DFT (LDA) run on bismuth copper oxyselenide (space group P4/nmm, #129) finished: unit cell volume = 131.2 Å³, number of formula units Z = 2, volume per atom = 16.40 Å³
DFT-r2SCAN run on Mg4Zr13O30 (space group P-1, #2) finished: unit cell volume = 545.2 Å³, number of formula units Z = 1, volume per atom = 11.60 Å³
DFT-r2SCAN run on V2HfTa2C5 (space group Immm, #71) finished: unit cell volume (Z = 2) = 211.5 Å³
DFT-r2SCAN run on In3WN5 (space group Pnma, #62) finished: unit cell volume (Z = 4) = 505.1 Å³
PET-MAD-S 1.6 (machine-learned potential) run on Nb4Ru4CN3 (space group Amm2, #38) finished: unit cell volume (24 atoms) = 289.1 Å³
DFT-PBE run on InGaAlN3 (space group P3m1, #156) finished: unit cell volume = 62.35 Å³, number of formula units Z = 1, volume per atom = 10.39 Å³
DFT-r2SCAN run on Zr5N2 (space group C2/c) finished: unit cell volume = 485.8 Å³, number of formula units Z = 4
DFT-r2SCAN run on L12 TiPd3 (space group Pm-3m) finished: unit cell volume = 59.22 Å³, number of atoms in the cell = 4
DFT-r2SCAN run on Ca2IrGaO6 (space group C2/m) finished: unit cell volume = 227.3 Å³, number of atoms in the cell = 20, volume per atom = 11.36 Å³
DFT-PBEsol run on ZrSiO4 (space group F-43m) finished: unit cell volume = 560.7 Å³, number of atoms in the cell = 24
DFT-r2SCAN run on Ga8Sn (space group I4/mmm, #139) finished: unit cell volume = 343.4 Å³, number of atoms in the cell = 18
DFT-r2SCAN run on PbTaS2 (space group P63/mmc) finished: unit cell volume (Z = 2) = 175.1 Å³